We ran r²SCAN on ZrIrZn11 (C2/m) and found that its energy of formation is -0.20 eV/atom.
We ran r2SCAN+rVV10 on Sc2WTe5 (P1) and found that its energy of formation is -0.70 eV/atom.